Computed values

When rhombohedral BaAl2B2O7 (R32, no. 155) is calculated with SevenNet-l3i5 (machine-learned potential), the cell volume V (hexagonal axes) is 551.4 Å³, the number of atoms in the cell is 36 and the volume per atom is 15.32 Å³.

We ran HSE06 on rhombohedral PbNd3O6 (R-3, no. 148) and found that its cell volume V (hexagonal axes, 60 atoms) is 1023 Å³.

We ran PET-MAD-S 1.6 (machine-learned potential) on trigonal Ga6As5Sb (P3m1, no. 156) and found that its cell volume V (12 atoms) is 285.9 Å³ and its volume per atom is 23.82 Å³.

When hexagonal Ti4C3Sb (P6_3/mmc, no. 194) is calculated with r²SCAN, the cell volume V (Z = 2) is 198.9 Å³ and the volume per atom is 12.43 Å³.

When hexagonal Zr5Ta (P-62m, no. 189) is calculated with r²SCAN, the cell volume V is 134.8 Å³ and the number of atoms in the cell is 6.

When In2VI4 (Pbam) is calculated with PBE, the cell volume V is 560.6 Å³, the number of formula units Z is 2 and the volume per atom is 40.04 Å³.

When cubic ScMoFe4 (F-43m, no. 216) is calculated with OFR2 (remark: doubtful), the cell volume V (24 atoms) is 308.8 Å³ and the volume per atom is 12.87 Å³.

We ran r²SCAN on monoclinic La6As2S (C2/m, no. 12) and found that its cell volume V (18 atoms) is 552.8 Å³.

When orthorhombic ZnSbP (I2_12_12_1, no. 24) is calculated with PBEsol, the cell volume V (Z = 4) is 260.2 Å³ and the volume per atom is 21.69 Å³.

When tetragonal Al2CH2 (I-4m2, no. 119) is calculated with PET-OMat-S (machine-learned potential), the cell volume V is 127.3 Å³ and the number of atoms in the cell is 10.

When tetragonal BaTe3 (P-42_1m, no. 113) is calculated with r2SCANh, the cell volume V (Z = 2) is 289.7 Å³.

When cubic Ta3Sb (Pm-3n, no. 223) is calculated with PET-OMat-S (machine-learned potential), the cell volume V is 149.8 Å³ and the number of atoms in the cell is 8.

We ran SevenNet-0 (machine-learned potential) on trigonal TaNb3Mo2 (P-3m1, no. 164) and found that its cell volume V is 104.2 Å³ and its number of atoms in the cell is 6.

When orthorhombic ZrTiSiGeTe2 (Pmm2, no. 25) is calculated with PBEsol, the cell volume V is 119.2 Å³ and the number of formula units Z is 1.

When rhombohedral K6MoBr12 (R-3, no. 148) is calculated with r2SCAN+rVV10, the cell volume V (hexagonal axes) is 2371 Å³ and the number of atoms in the cell is 57.

When trigonal LaCd2Ge2 (P-3m1, no. 164) is calculated with MACE-MPA-0 (machine-learned potential), the cell volume V is 128.1 Å³ and the number of formula units Z is 1.

We ran SevenNet-l3i5 (machine-learned potential) on orthorhombic ZrO2 (Pbcn, no. 60) and found that its cell volume V is 155.3 Å³, its number of formula units Z is 4 and its volume per atom is 12.94 Å³.

We ran r²SCAN on tetragonal ScCuRhSi2 (I-4m2, no. 119) and found that its cell volume V (Z = 2) is 149.4 Å³.

When trigonal YCuTe2 (P3m1, no. 156) is calculated with HSE06, the cell volume V is 114.2 Å³, the number of atoms in the cell is 4 and the volume per atom is 28.55 Å³.

We ran PBEsol on rhombohedral Ba2BiBr (R-3m, no. 166) and found that its cell volume V (hexagonal axes) is 494.7 Å³ and its number of atoms in the cell is 12.

When Hf5Ru4Co (P4/mmm) is calculated with r2SCAN+rVV10, the cell volume V (Z = 1) is 164.0 Å³ and the volume per atom is 16.40 Å³.

We ran SG4 on tetragonal CuGa3P2S2 (P-4m2, no. 115) and found that its cell volume V is 152.8 Å³ and its number of formula units Z is 1.

When cubic Sr4Se3O (Pm-3m, no. 221) is calculated with PET-OMAD-S (machine-learned potential), the cell volume V (8 atoms) is 217.3 Å³.

We ran PBEsol on BaCaBi (P4/nmm) and found that its cell volume V (Z = 2) is 225.6 Å³.